With DFT-r2SCAN, we obtain for RbVO2(SO4)·3H2O in P21 an electron polaron coupling constant α of 10.8, a Fröhlich coupling constant α for holes of 15.2 and a mean polar LO phonon energy of 57 meV. With r²SCAN+rVV10 and r²SCAN, we obtain for Cs3Ho2Br9 in R-3c an electron polaron coupling constant α of 8.75, a Fröhlich coupling constant α for holes of 6.56 and a mean polar LO phonon energy of 14 meV. With DFT-r2SCAN, we obtain for wolframite-type magnesium molybdate in P2/c an electron polaron coupling constant α of 3.02, an E_b (electron polaron) of 245 meV, a conduction-band polaron mass of 3.9 m₀ and a mean polar LO phonon energy of 78 meV. With DFT-r2SCAN, we obtain for stillwellite-type PrGeBO5 in P31 an electron polaron coupling constant α of 2.19, an E_b (electron polaron) of 142 meV, a conduction-band polaron mass of 0.80 m₀, a Fröhlich coupling constant α for holes of 7.61 and a mean polar LO phonon energy of 63 meV. With r²SCAN+rVV10 and r²SCAN, we obtain for Rb2GeS3 in C2/m an electron polaron coupling constant α of 4.13, an E_b (electron polaron) of 92 meV, a conduction-band polaron mass of 3.1 m₀, a Fröhlich coupling constant α for holes of 5.51 and a mean polar LO phonon energy of 21 meV. Calculations on Hg2Zn2OF6 in Fd-3m with DFT-r2SCAN yield an electron polaron coupling constant α of 2.22, an E_b (electron polaron) of 93 meV, a conduction-band polaron mass of 0.56 m₀, a Fröhlich coupling constant α for holes of 6.43 and a mean polar LO phonon energy of 41 meV. With DFT-r2SCAN, we obtain for Li3In2(PO4)3 in R-3 an electron polaron coupling constant α of 2.67, an E_b (electron polaron) of 180 meV, a conduction-band polaron mass of 0.98 m₀ and a mean polar LO phonon energy of 65 meV. Calculations on Al2GeSe in I-42d with DFT-r2SCAN yield an electron polaron coupling constant α of 0.328, an E_b (electron polaron) of 13 meV, a conduction-band polaron mass of 0.46 m₀, a Fröhlich coupling constant α for holes of 0.399, a hole polaron binding energy of 16 meV and a m* (hole polaron) of 0.59 m₀.